Calculated properties

Crystal	Space group	Functional	Result
AgSn₅Sb₄	No. 139	r2SCAN+rVV10	unit cell volume (Z = 2) 549.6 Å³
PtCuAl₄	No. 97	EAM (force field)	conventional cell volume 194.3 Å³; number of atoms in the cell 12
Sr4Rh2Au2CN	I4/mmm	GAM	unit cell volume (20 atoms) 479.9 Å³
CsMgBr3	P63/mmc	DFT (PBEsol)	unit cell volume 319.7 Å³; number of formula units Z 2; volume per atom 31.97 Å³